Ta2W2TiC5 in I4/mmm by DFT-r2SCAN → volume of the conventional unit cell (Z = 2) 213.0 Å³
Au$_{2}$CNV$_{4}$ in No. 164 by DFT-r2SCAN → volume of the conventional unit cell 98.16 Å³, number of atoms in the cell 8
AsB$_{3}$GaN$_{3}$ in No. 25 by PBE+D3(BJ) → volume of the conventional unit cell 142.7 Å³, number of atoms in the cell 8
chalcopyrite CuGaTe2 in I-42d by PET-MAD-S 1.6 (machine-learned potential) → volume of the conventional unit cell 438.8 Å³, number of formula units Z 4, volume per atom 27.43 Å³
GeSSe in No. 156 by PBE+D3(BJ) → volume of the conventional unit cell 62.27 Å³, number of atoms in the cell 3
Fr$_{2}$H$_{4}$Ni in No. 139 by M06-SX → volume of the conventional unit cell (Z = 2) 340.3 Å³
Br$_{2}$ILa in No. 166 by PET-OMAD-S+D3(BJ) (machine-learned potential) → volume of the conventional unit cell (hexagonal axes) 756.3 Å³, number of formula units Z 6, volume per atom 31.51 Å³
Sb$_{2}$Te$_{3}$ in No. 164 by rVV10 → volume of the conventional unit cell 174.4 Å³, number of formula units Z 1
O$_{4}$SiSn in No. 216 by MACE-MPA-0 (machine-learned potential) → volume of the conventional unit cell 550.3 Å³, number of formula units Z 4
PtRh$_{5}$ in No. 65 by SevenNet-0 (machine-learned potential) → volume of the conventional unit cell 173.9 Å³, number of formula units Z 2, volume per atom 14.49 Å³
AlAuF$_{6}$ in No. 148 by SOGGA11 → volume of the conventional unit cell (hexagonal axes) 354.0 Å³, number of atoms in the cell 24
Ni$_{4}$SbZn in No. 12 by DFT-PBEsol → volume of the conventional unit cell (12 atoms) 147.0 Å³, volume per atom 12.25 Å³
RbC2 in P63/mmc by r2SCAN+rVV10 → volume of the conventional unit cell 464.2 Å³, number of formula units Z 6
Co2Al4O9 in P-3c1 by DFT-r2SCAN → volume of the conventional unit cell 254.4 Å³, number of formula units Z 2
MnSn in No. 198 by PET-OMat-S (machine-learned potential) → volume of the conventional unit cell 144.8 Å³, number of formula units Z 4, volume per atom 18.10 Å³
B$_{3}$Cd$_{4}$LuO$_{10}$ in No. 8 by optB86b-vdW → volume of the conventional unit cell (Z = 2) 425.5 Å³